DFT results

DFT (r2SCAN) run on AlHf₇N₈ [P3m1] finished: unit cell volume = 185.0 Å³, number of formula units Z = 1
r²SCAN+rVV10 run on LaGe₃ [R3̄m] finished: unit cell volume (hexagonal axes) = 779.8 Å³, number of formula units Z = 9
DFT (r2SCAN) run on Ta₆Ru₆AsTe₂₃ [Cm] finished: unit cell volume (Z = 2) = 1961 Å³
DFT (r2SCAN) run on Na₂ClBr [P4/mmm] finished: unit cell volume = 96.17 Å³, number of formula units Z = 1